Calculated properties

- intermetallic SrYAl$_{4}$ (I$\bar{4}$m2): DFT-r2SCAN lowest zone-centre optic mode frequency (negative when imaginary) 100.3 cm⁻¹
- La3Pt2Ga3 (P-62m): DFT-r2SCAN La-site V$_{zz}$ -7.08 ×10²¹ V/m², absolute value of the nuclear quadrupole coupling constant of lanthanum 35.2 MHz, highest nuclear quadrupole resonance frequency of lanthanum 7.53 MHz, Ga-site V$_{zz}$ -4.79 ×10²¹ V/m², η$_{Q}$(Ga) 0.17
- ZnSe (zinc(II) selenide), migration of the C interstitial, q = 0, unpaired electrons: 2: DFT-HSE06 (remark: If the spin changes on the way, to 0 unpaired electrons, the barrier in r2SCAN could be as low as 0.99 eV; If the spin changes on the way, to 0 unpaired electrons, the barrier in HSE06 could be as low as 0.88 eV; In r2SCAN, in the smaller cell, this record's own spin lies at only 0.86 eV at the highest saddle of the path with 0 unpaired electrons; this method missed its lab check) activation energy for 3D migration 1.46 eV
- barium rhodium arsenide Ba$_{6}$Rh$_{2}$As (C2/m): r2SCAN+rVV10 N(E$_{F}$) 0.49 per eV per atom
- intermetallic Mg$_{4}$Pt$_{3}$Ag (R$\bar{3}$m): DFT-r2SCAN mean atoms-in-molecules (AIM) basin volume for Mg 5.3 Å3, mean atoms-in-molecules (AIM) basin volume for Pt 28.2 Å3, mean atoms-in-molecules (AIM) basin volume for Ag 22.4 Å3
- rutile magnesium fluoride, S dopant on a F site, in the growth that favours it most: r2SCAN with HSE06 band edges (remark: further charges may be stable) formation energy (charge +3, Fermi level at VBM) -4.89 eV, formation energy (charge +2, Fermi level at VBM) -2.04 eV, formation energy (charge 0, Fermi level at VBM) 3.15 eV, formation energy (charge -1, Fermi level at VBM) 8.83 eV
- BaAg$_{2}$SeTe (P3m1): DFT (LDA) (remark: doubtful: it includes the strain energy of another functional's geometry) formation enthalpy -0.74 eV/atom
- strontium lanthanum oxide SrLa$_{2}$O$_{4}$ (Pnma), at 300 K: DFT-r2SCAN median v$_{g}$ (heat carriers, lowest-κ direction) 1.7 km s⁻¹, median heat-carrier lifetime in the least thermally conductive direction 7.0 ps
- intermetallic SrMg$_{4}$In$_{8}$ (I4/mmm): DFT-r2SCAN absorption cross section per unit volume of a small sphere in water from 400 to 700 nm 8.2 μm²/μm³, absorption cross section per unit volume of a small sphere in water from 700 to 1350 nm 2.5 μm²/μm³
- PtPd3Te8 (P-3m1), (10-10) surface, 3.5 Å film: DFT-HSE06 (remark: doubtful: this k-mesh is coarse for a metal) E$_{vac}$ − E$_{CBM}$ 4.36 eV
- intermetallic CoAuBi$_{3}$ (P2$_{1}$/m), -1% biaxial strain in the (001) plane: DFT-r2SCAN maximum first-shell Bi–neighbour separation r$_{max}$ 2.990 Å, out-of-plane strain normal to (001) 1.395 %
- Al5PAsSb3 (R3m), Zn substituting for Al (next to 3 P and 1 Sb), 1 in 20: r2SCAN+rVV10 substitution energy 0.69 eV
- BaNi2N2 (I4/mcm): DFT-r2SCAN formation enthalpy -0.32 eV/atom
- NaV(SO$_{4}$)F$_{2}$ (Pccn): r2SCAN+U cell volume per atom 13.4 Å³/atom
- Ti$_{3}$NbC$_{2}$N$_{2}$ (Cmmm): DFT-PBEsol intrinsic resistivity at 300 K 18.8 μΩ-cm
- MgSi$_{2}$B$_{12}$ (Pnma), Ga dopant on a Si site, site 4c at 0.08 0.25 0.87: r2SCAN with HSE06 band edges acceptor ionization energy (0/−) 1.17 eV, E$_{CBM}$ - E(0/−) 1.47 eV
- ordered Hf$_{0.25}$Zr$_{0.5}$Ti$_{0.25}$ (I$\bar{4}$m2): DFT-r2SCAN C11 106 GPa, C12 82.3 GPa, C13 82.5 GPa, C33 123 GPa, C44 56.8 GPa, C66 56.8 GPa
- (111) B2 MnNi surface, outermost layer Ni, subsurface Mn: DFT-r2SCAN work function Φ 4.25 eV
- cesium potassium chromium oxide CsK$_{2}$CrO$_{4}$ (I$\bar{4}$2m): r2SCAN+U energy above hull (E$_{hull}$) 29 meV/atom, density 3.44 g/cm^3
- silver indium bromide AgInBr$_{4}$ (P$\bar{4}$2c): r2SCAN+rVV10 shifted to the HSE06 gap n$_{⊥c}$ (λ = 589 nm) 1.96, refractive index n$_{c}$ at 589 nm 1.97
- Gd2CuTiO6 (P21/m), (12-1) surface: DFT-r2SCAN surface formation energy 1.32 J m-2
- intermetallic YCr$_{2}$Fe$_{2}$Al$_{8}$ (Fmmm), double counting: fixed, bands: pbesol, kelvin: 600: PBEsol+DMFT at 600 K with a fixed double counting, paramagnetic PM-state E$_{gap}$ (DMFT) 0.0 eV, effective mass enhancement from dynamical mean-field theory 2.60, Sommerfeld coefficient γ per formula unit from DMFT 111.8 mJ/(mol K²), DMFT local moment m$_{loc}$ on long timescales 1.54 Bohr magnetons, instantaneous local moment from dynamical mean-field theory 2.5 Bohr magnetons
- cerium silver sulfide Ce$_{3}$AgS$_{6}$ (Cmc2$_{1}$): DFT-r2SCAN electron mass parallel to the a-axis 13 m0
- intermetallic Zr$_{4}$Cu$_{3}$ (I4/mmm): DFT-r2SCAN bulk modulus B 117 GPa
- As$_{2}$O$_{3}$ (diarsenic trioxide) (P2$_{1}$): r2SCAN+rVV10 and r2SCAN Froehlich coupling parameter of the electron polaron 1.96, stabilisation energy of the electron polaron 131 meV, electron effective mass including polaronic renormalisation 1.4 m0, α$_{h}$ 2.51, stabilisation energy of the hole polaron 166 meV, m$_{pol}$ (holes) 2.6 m0
- cesium copper palladium fluoride CsCuPdF$_{5}$ (Imma): DFT-r2SCAN total magnetic moment per atom 0.00 μB per atom
- Cs$_{2}$S$_{2}$O$_{8}$ (cesium peroxodisulfate) (P2$_{1}$/c): DFT-HSE06 ε$_{∞}$ 2.30, n 1.52, n$_{max}$ − n$_{min}$ 0.079, sub-bandgap reflectance 0.042, electronic polarisability 15.9 Å³ per formula unit
- intermetallic CaAg$_{3}$Au (I4mm): DFT-r2SCAN unscreened plasma frequency 5.36 eV, r.m.s. Fermi speed 7.86 ×10⁵ m/s, ρ$_{0λ}$ product 15.2 ×10⁻¹⁶ Ω m², min. plasma freq. 4.59 eV, Drude plasma energy (maximum over directions) 6.64 eV, resistivity × MFP along the best axis 10.0 ×10⁻¹⁶ Ω m²
- niobium cobalt phosphide NbCoP (P2$_{1}$/m): DFT-r2SCAN calculated band gap 0.00 eV
- ZrO$_{2}$ (zirconium oxide) (C2/m): DFT-r2SCAN bulk modulus B 99 GPa; vs measured: ZrO2 (phase not stated): bulk modulus = 212 GPa
- barium lanthanum ruthenium oxide BaLa$_{2}$RuO$_{7}$ (P2$_{1}$/c): DFT-HSE06 calculated band gap 1.30 eV
- La2MnN3 (P1): DFT-r2SCAN formation enthalpy -1.27 eV/atom